Simulation summary

With r2SCAN+U, we obtain for MnPt₃O₄ (Pm3̄n) a mean atomic volume of 12.0 Å³/atom.